First-principles data

* KCa4P2I3 (R-3m, rhombohedral), substitutional Te impurity at the I site (Te(I)): r2SCAN, against HSE06's band edges acceptor CTL w.r.t. VBM 0.30 eV, ionization energy of the deepest defect level, measured from the nearer band edge 0.30 eV
* Ca3(BO3)2 (calcium orthoborate) (R-3c, rhombohedral), hole-type charge carriers: r2SCAN with spin–orbit coupling S (300 K, doping 1e+18 cm⁻³) 665 μV/K, S (300 K, doping 1e+19 cm⁻³) 466 μV/K, S (300 K, doping 1e+20 cm⁻³) 270 μV/K, S (300 K, doping 1e+21 cm⁻³) 96 μV/K